DFT results

trigonal BeCaNH (space group P3m1, No. 156) by r²SCAN+SOC => unit cell volume 40.98 Å³, number of formula units Z 1, volume per atom 10.25 Å³
tetragonal lead titanate (space group P4mm, No. 99) by PET-MAD-S 1.6 (machine-learned potential) => unit cell volume (Z = 1) 65.36 Å³
rhombohedral AgAsO<sub>3</sub> (space group R3m, No. 160) by SevenNet-l3i5 (machine-learned potential) => volume of the conventional unit cell (hexagonal axes, Z = 3) 237.9 Å³, volume per atom 15.86 Å³
tetragonal ordered BaGa<sub>1.5</sub>Al<sub>2.5</sub> (space group P-4m2, No. 115) by DFT-r2SCAN => unit cell volume (10 atoms) 229.8 Å³
SrCa2NSb (space group P4/mmm) by DFT-PBEsol => cell volume V 119.8 Å³, number of formula units Z 1
monoclinic NpCs<sub>3</sub>O<sub>2</sub>Cl<sub>4</sub> (space group C2/c, No. 15) by r²SCAN+rVV10 => volume of the conventional unit cell (Z = 4) 1252 Å³
CCl3F3Si (space group C2/m) by rVV10 => volume of the conventional unit cell 645.2 Å³, number of formula units Z 4
tetragonal PbCdSe<sub>2</sub> (space group P4/mmm, No. 123) by MS2 => cell volume (Z = 1) 103.4 Å³
In (space group I4/mmm) by PET-OMat-S (machine-learned potential) (remark: doubtful: it relaxed to a cell whose proportions differ from the given one's by over 8%) => unit-cell volume 55.31 Å³, number of atoms in the cell 2
MgScGa (space group Pnma) by DFT-r2SCAN => volume of the conventional unit cell 240.1 Å³, number of atoms in the cell 12, volume per atom 20.01 Å³
In4GaP5 (space group I-4) by DFT-r2SCAN => unit cell volume (20 atoms) 491.0 Å³
triclinic CuC<sub>12</sub>N<sub>4</sub>H<sub>8</sub>Br<sub>2</sub> (space group P-1, No. 2) by r²SCAN+rVV10 => unit-cell volume (27 atoms) 313.5 Å³, volume per atom 11.61 Å³
monoclinic WNbSe<sub>4</sub> (space group C2/m, No. 12) by PBE+D3(BJ) => volume of the unit cell 490.1 Å³, number of atoms in the cell 24, volume per atom 20.42 Å³
β-tellurium trioxide by PET-OMat-S+D3(BJ) (machine-learned potential) => cell volume (hexagonal axes, Z = 6) 281.7 Å³
trigonal InGeGaTe<sub>3</sub> (space group P3m1, No. 156) by MACE-MPA-0 (machine-learned potential) => unit cell volume (6 atoms) 168.4 Å³
tetragonal RhIr (space group I4<sub>1</sub>/amd, No. 141) by rev-vdW-DF2 => cell volume V 112.5 Å³, number of formula units Z 4, volume per atom 14.06 Å³